First-principles data

Compound; Space group; Theory; Result
Al₅Ni₂Ru₃; P4/mmm, #123; DFT-HSE06; unit cell volume (10 atoms) 126.6 Å³
PdTiMoS6; Cm; PBE+D3(BJ); unit cell volume (18 atoms) 314.9 Å³
Ca2BiI; R-3m; DFT-r2SCAN; unit cell volume (hexagonal axes, Z = 3) 432.1 Å³
TlC₄F; P1, #1; r²SCAN+rVV10; "unit cell volume 255.8 Å³; number of formula units Z 3; volume per atom 14.21 Å³"